Calculated properties

Calculations on Cs2NaAsS4 (C2/m) with r²SCAN+rVV10 yield an energy above hull of 10 meV/atom, a cohesive energy of 3.30 eV/atom and a density of 3.30 g/cm³.
Calculations on tetragonal Zr$_2$AuSb$_3$ (P$\bar{4}$m2) with r2SCAN yield a resistivity times mean free path along worst axis of 43.7 ×10⁻¹⁶ Ω m².
With r2SCAN, we obtain for monoclinic GeIrO$_4$ (P2$_1$/c) a largest atomic moment of 0.30 μB, a magnetisation of 0.00 T and a lead of parallel spins over the best other order of -23 meV per magnetic atom.
With r²SCAN+rVV10, we obtain for the 119Sn Mössbauer spectrum of Sn2Se3S (Pmn21) a mean isomer shift against CaSnO3 or SnO2 of 1.30 mm/s.
Calculations on AcPaMoO6 (Pc) with r2SCAN yield a field gradient Vzz (Ac) of -13.7 ×10²¹ V/m², a field gradient's asymmetry (Ac) of 0.84, a field gradient Vzz (Mo) of 7.06 ×10²¹ V/m², a field gradient's asymmetry (Mo) of 0.82, a quadrupole coupling size (Mo) of 3.75 MHz and a highest NQR line (Mo) of 1.02 MHz.
Calculations on monoclinic C$_8$H$_9$F$_8$N$_4$NiP (C2/c) with r²SCAN+rVV10 yield an elastic constant (C11) of 75.3 GPa, an elastic constant (C12) of 55.7 GPa, an elastic constant (C13) of 24.0 GPa, an elastic constant (C22) of 64.9 GPa, an elastic constant (C23) of 17.7 GPa and an elastic constant (C33) of 36.9 GPa.
With r2SCAN, we obtain for tetragonal BaSr$_2$Ag$_3$ (P4/mmm) a states at the Fermi level per eV per atom of its element (Ba 5d) of 1.22, a states at the Fermi level per eV per atom of its element (Sr 4d) of 1.00 and a states at the Fermi level per eV per atom of its element (Ag 4d) of 0.032.
With r²SCAN, against HSE06's band edges, we obtain for an interstitial hydrogen atom in orthorhombic La$_3$TaO$_7$ (Pnma) a defect's donor level, below the conduction-band bottom of 1.47 eV, a defect's acceptor level, above the valence-band top of 3.61 eV, a defect's deepest level, from the nearer band edge of 1.47 eV and a formation energy of interstitial H⁺ at the valence-band top, from H2 gas of -2.04 eV.
Calculations on orthorhombic W$_2$TiMoSi$_4$ (Pmm2) with AM05 yield a density of states within about 0.4 eV of the Fermi level of 0.523 states/eV per atom.
With GAM, we obtain for a neutral silicon vacancy (site 3 of 3) in orthorhombic ScNiSi$_3$ (Cmmm) (pure-element reservoirs, 50-atom supercell) (remark: doubtful: it includes the strain energy of another functional's geometry) a defect formation energy of 2.32 eV.
With r2SCAN, we obtain for triclinic Na$_2$Cu(SeO$_4$)$_2$ (P$\bar{1}$) a theoretical band gap of 1.84 eV.
With HSE06, we obtain for a random alloy of Cu0.25Ag0.75AlTe2 (I-42d) a theoretical band gap of 2.12 eV.
Calculations on alpha-NaTiO(PO$_4$) with r2SCAN yield an electron density of states mass of 9.4 m_e, an effective density of conduction states at 300 K of 7.2e+20 per cm³, a distance to the next conduction band of 0.00 eV, a hole mass of 4.7 m_e, a hole density of states mass of 11 m_e and an effective density of valence states at 300 K of 9e+20 per cm³.
With r2SCAN, we obtain for the (110) face of silicon-I (Si-terminated, with Si beneath) a theoretical gap at face of 0.00 eV.
With HSE06 + spin-orbit coupling, we obtain for electrons as charge carriers in monoclinic BiCuO$_2$ (P2$_1$/m) a highest power factor over relaxation time (300 K) of 4.3 ×10¹⁰ W/(m K² s), a highest power factor over relaxation time (600 K) of 15 ×10¹⁰ W/(m K² s) and a highest power factor over relaxation time (900 K) of 28 ×10¹⁰ W/(m K² s).
Calculations on tetragonal CuHg$_2$AlSe$_4$ (I$\bar{4}$) with HSE06 + spin-orbit coupling yield a undoped Seebeck coefficient with scattering by density of states (600 K) of -666 μV/K and a undoped Seebeck coefficient with scattering by density of states (900 K) of -430 μV/K.